{"compound": "C1 Lu3 Sn1", "space_group": "Pm-3m", "method": "r2SCAN meta-GGA", "conventional cell volume (Z = 1) [Å³]": 105.6, "volume per atom [Å³]": 21.12}
{"compound": "Ba3Sc4O9", "space_group": "R-3", "method": "HSE06 hybrid DFT", "conventional cell volume (hexagonal axes) [Å³]": 688.3, "number of formula units Z": 3}
{"compound": "O3 Pb1 Ti1", "space_group": "Imma", "method": "PET-MAD-S 1.6 (machine-learned potential)", "conventional cell volume (Z = 4) [Å³]": 243.5}
{"compound": "rhombohedral BaTiO3", "method": "PET-OMAD-S (machine-learned potential)", "conventional cell volume (hexagonal axes, 15 atoms) [Å³]": 191.7, "volume per atom [Å³]": 12.78}
{"compound": "Au1 In2", "space_group": "Fm-3m", "method": "MS2", "conventional cell volume [Å³]": 276.9, "number of formula units Z": 4}
{"compound": "Cs3 Se4 Ta1", "space_group": "Pnma", "method": "r²SCAN+rVV10", "conventional cell volume [Å³]": 1241, "number of formula units Z": 4}
{"compound": "Al2 As1 N1", "space_group": "P3m1", "method": "MACE-MPA-0 (machine-learned potential)", "conventional cell volume (4 atoms) [Å³]": 64.00}
{"compound": "Au1 Mo1 Ru1", "space_group": "Fmm2", "method": "HSE06 hybrid DFT", "conventional cell volume [Å³]": 186.0, "number of formula units Z": 4}
{"compound": "In1 Sn1 Ti6", "space_group": "P-6m2", "method": "r2SCAN meta-GGA", "conventional cell volume [Å³]": 143.2, "number of atoms in the cell": 8}
{"compound": "Ge1 Hf2 Si2 V1", "space_group": "Cmmm", "method": "r2SCAN meta-GGA", "conventional cell volume [Å³]": 194.8, "number of atoms in the cell": 12, "volume per atom [Å³]": 16.23}
{"compound": "Br4 Cs2 H2 Si1", "space_group": "P4/mmm", "method": "r²SCAN+rVV10", "conventional cell volume (Z = 1) [Å³]": 291.2}
{"compound": "MoWO5", "space_group": "I4mm", "method": "r2SCAN meta-GGA", "conventional cell volume (14 atoms) [Å³]": 246.3, "volume per atom [Å³]": 17.59}